DFT results

Calculations on AlAcO3 [Pm-3m] (carriers: holes) with DFT-HSE06 yield a smallest eigenvalue of the HSE06 hole effective mass tensor of 1.45 m₀, a largest eigenvalue of the HSE06 hole effective mass tensor of 1.45 m₀, an assured valence-band density of states effective mass at the HSE06 level of 2.41 m₀, a valence band complexity factor Nv*K* from HSE06 of 2.1, an assured valence-band Fermi surface complexity factor Nv*K* from HSE06 of 2.1 and a minimum same-k energy spacing between the topmost valence band and the next near the valence band maximum in HSE06 of 0.00 eV.